{"formula": "Y3Sc5O4", "sg": "C2", "xc": "r2SCAN", "lowest zone-center optical phonon frequency (negative if imaginary) [cm^-1]": 68.06}
{"formula": "ThNi2Ge2", "sg": "I4/mmm", "xc": "r2SCAN", "reflectivity at 450 nm [%]": 40, "reflectivity at 550 nm [%]": 46, "reflectivity at 633 nm [%]": 47, "reflectivity at 650 nm [%]": 47}
{"formula": "La2RhPt3Zn4", "sg": "P-4m2", "xc": "r2SCAN", "ρλ along the worst axis [×10⁻¹⁶ Ω m²]": 21.7}
{"formula": "Ga7Ti2V7O32", "sg": "P1", "xc": "r2SCAN", "mass per unit volume [g/cm³]": 5.12, "decomposition energy ΔE_d (compound minus competing phases) [meV per atom]": 40, "atomization energy per atom [eV atom⁻¹]": 5.60}
{"formula": "Y2PtZn", "sg": "Amm2", "xc": "r2SCAN", "per-atom electron population of the occupied Y(4d) states": 2.2, "occupied Y 4d band centre relative to E_F [eV]": -2.09, "per-atom electron population of the occupied Pt(5d) states": 9.0, "occupied Pt 5d band centre relative to E_F [eV]": -3.51, "per-atom electron population of the occupied Zn(3d) states": 9.9, "occupied Zn 3d band centre relative to E_F [eV]": -7.45}
{"formula": "interface between a-Si0.7Ti0.3O1.22N0.52 and GaN", "xc": "dielectric-dependent PBE0", "remark": "a learned potential made the glass", "computed band-gap energy of the gate insulator [eV]": 5.033}
{"formula": "Zr3Ni8Zn", "sg": "R3m", "xc": "r2SCAN", "ρλ along the worst axis [×10⁻¹⁶ Ω m²]": 31.1}
{"formula": "K4CdP2", "sg": "R-3m", "xc": "PBEsol", "stiffness matrix element C44 [GPa]": 5.84, "highest zone-center phonon frequency of the computed cell [cm^-1]": 344.4, "VRH Poisson's ratio": 0.288, "polycrystalline longitudinal sound velocity [km s⁻¹]": 3.625, "v_t (polycrystal) [km s⁻¹]": 1.979, "θ_D from the mean sound velocity [K]": 200.6}
{"formula": "14H-lead iodide", "sg": "P3m1", "case": "2D slab, 4-layer slab", "xc": "r²SCAN+rVV10", "cleavage energy [J m⁻²]": 0.19}
{"formula": "Nb2PdSi2", "sg": "C2/m", "xc": "r2SCAN", "EFG tensor eigenvalue V_zz for Pd [×10²¹ V/m²]": 3.65, "quadrupole asymmetry parameter for palladium": 0.89, "Pd quadrupolar coupling constant C_Q (absolute value) [MHz]": 58.3, "frequency of the uppermost Pd NQR line [MHz]": 15.7}
{"formula": "CoGeO2", "sg": "Cm", "case": "in the MnGeO2 lattice", "xc": "PBEsol+DMFT", "largest long-lived d-shell local moment in the paramagnetic state [μB]": 2.843, "largest unscreened (instantaneous) d-shell local moment [μB]": 2.877}
{"formula": "Fe2Al", "sg": "Pnma", "xc": "r2SCAN", "EFG tensor eigenvalue V_zz for Al [×10²¹ V/m²]": -0.85, "quadrupole asymmetry parameter for aluminum": 0.35, "Al quadrupolar coupling constant C_Q (absolute value) [MHz]": 3.00, "frequency of the uppermost Al NQR line [MHz]": 0.879}
{"formula": "BaLaCuF7", "sg": "P-1", "xc": "r2SCAN", "enthalpy of formation [eV atom⁻¹]": -3.61}
{"formula": "SrBPO5", "sg": "P3121", "case": "at 300 K", "xc": "r2SCAN", "grain-interior phonon thermal conductivity parallel to a at 100 nm grain size [W m-1 K-1]": 0.92, "lattice thermal conductivity κ_L of an individual 100 nm crystallite along the b axis [W m-1 K-1]": 0.92, "intragrain lattice thermal conductivity along c for a grain size of 100 nm [W m-1 K-1]": 3.1}
{"formula": "EuIrP", "sg": "P213", "xc": "r2SCAN", "Eu 5d contribution to N(E_F) in states per eV per Eu atom": 0.14, "Eu 4f contribution to N(E_F) in states per eV per Eu atom": 1.89, "Ir 5d contribution to N(E_F) in states per eV per Ir atom": 0.20, "P 3p contribution to N(E_F) in states per eV per P atom": 0.11}
{"formula": "Ba2Re6S11", "sg": "R-3c", "xc": "r2SCAN", "in-plane (ab) hole effective mass [m0]": 1.6, "c-axis hole effective mass [m0]": 1.3}